At the r2SCAN level, BaGa$_{2}$Mg$_{2}$N$_{4}$ (space group Cm) (remark: without LO-TO splitting) shows a highest-frequency Γ mode without LO–TO splitting of 686 cm^-1.
At the MACE-MPA-0 (machine-learned potential) level, WB2 (space group R-3m) (remark: without LO-TO splitting) shows a highest-frequency Γ mode without LO–TO splitting of 869 cm^-1.
According to r2SCAN+rVV10, F$_{6}$Ge$_{2}$Sn (space group C2/c) (remark: without LO-TO splitting) has a highest-frequency Γ mode without LO–TO splitting of 545 cm^-1.
At the r2SCAN level, TiAl3-type InPd$_{3}$ (remark: without LO-TO splitting) shows a highest-frequency Γ mode without LO–TO splitting of 199 cm^-1.
At the PBEsol level, Sc3Co6AlIn2 (space group C2/m) (remark: without LO-TO splitting) shows a highest-frequency Γ mode without LO–TO splitting of 324 cm^-1.
When Si (Fd-3m) is measured, the highest zone-centre phonon is 520 cm⁻¹ (Raman scattering). According to HSE06, open-framework silicon (Si24) (remark: without LO-TO splitting) has a highest-frequency Γ mode without LO–TO splitting of 545 cm^-1.
At the PBEsol level, Ni$_{4}$PbSc (space group Cmmm) (on the lattice of ScNi4Ga) (remark: without LO-TO splitting) shows a highest-frequency Γ mode without LO–TO splitting of 436 cm^-1.
According to PET-OMAD-S (machine-learned potential), In$_{6}$Ir (space group P4/mmm) (-3% biaxial strain in the (001) plane, other dimensions held) (remark: without LO-TO splitting) has a highest-frequency Γ mode without LO–TO splitting of 187 cm^-1.
At the vdW-DF3-opt1 level, SiZn$_{2}$ (space group Fm$\bar{3}$m) (remark: without LO-TO splitting) shows a highest-frequency Γ mode without LO–TO splitting of 241 cm^-1.
According to r2SCAN+D3(BJ), ordered Cs$_{1.5}$Rb$_{0.5}$Te (space group P$\bar{4}$m2) (+1.5% biaxial strain in the (001) plane) (remark: without LO-TO splitting) has a highest-frequency Γ mode without LO–TO splitting of 81 cm^-1.
According to LDA, BiCoTi (space group F$\bar{4}$3m) (remark: without LO-TO splitting) has a highest-frequency Γ mode without LO–TO splitting of 250 cm^-1.
According to PET-MAD-S 1.6 (machine-learned potential), MgHfYAg (space group P4mm) (remark: without LO-TO splitting) has a highest-frequency Γ mode without LO–TO splitting of 210 cm^-1.